Calculated properties

Within DFT (PBEsol), Ir3B2 (Imma) is found to have a cell volume per atom of 12 A^3/atom.
Within MS1, La2Cd4Zn2GaSn (C222, orthorhombic) is found to have a cell volume per atom of 23 A^3/atom.
Hf2GeO6 (C2/c) was studied in DFT (r2SCAN), where its cell volume per atom equals 11 A^3/atom.
Within DFT (r2SCAN), TiAuZn2 (F-43m, cubic) is found to have a cell volume per atom of 15 A^3/atom.
YScMg2Pd4 (R-3m, rhombohedral) was studied in DFT (r2SCAN), where its cell volume per atom equals 18 A^3/atom.
MgZnO2 (P3m1, trigonal) (m/n superlattice, m = 2, n = 2) was studied in PET-OMat-S+D3(BJ) (machine-learned potential), where its cell volume per atom equals 12 A^3/atom.
Within DFT (r2SCAN), Ba3Lu2MoO9 (P-3m1, trigonal) is found to have a cell volume per atom of 15 A^3/atom.
Bi6ZnO4(AsO4)4 (P1, triclinic) was studied in DFT (r2SCAN), where its cell volume per atom equals 14 A^3/atom.